Simulation summary

With r2SCAN meta-GGA, we obtain for MnPdNi₄ (space group F-43m) (two-up, two-down spin sequence) a magnetic moment of 0.00 μB per atom.
With r2SCAN meta-GGA, we obtain for Ga₂Al₅ (space group C2/c) a Ga 4s projected DOS at the Fermi level (states/eV per Ga atom) of 0.12, a Ga 4p projected DOS at the Fermi level (states/eV per Ga atom) of 0.25 and an Al 3p projected DOS at the Fermi level (states/eV per Al atom) of 0.25.
With r2SCAN meta-GGA, we obtain for CuMgCr₄Se₈ (space group F-43m) an electric field gradient (EFG) Vzz at copper nuclei of 0.00 ×10²¹ V/m², an electric field gradient (EFG) Vzz at magnesium nuclei of 0.00 ×10²¹ V/m², an electric field gradient (EFG) Vzz at chromium nuclei of -0.61 ×10²¹ V/m², a ηQ(Cr) of 0.00, a magnitude of the Cr quadrupole coupling constant of 2.21 MHz and a position of the highest-frequency peak in the chromium NQR spectrum of 1.11 MHz.
Calculations on largely disordered AlSr in contact with a-Al₂O₃, with 7 interfacial O atoms per nm² with r2SCAN with HSE06 band edges (remark: a learned potential made the glass; doubtful) yield a Schottky barrier Φp of 5.251 eV.